First-principles data

At the HSE06+BSE level, CsRb₃Pd₂H₈ (space group P4̄, No. 81) (at p = 2 GPa) shows an E_opt (first bright exciton) of 3.366 eV.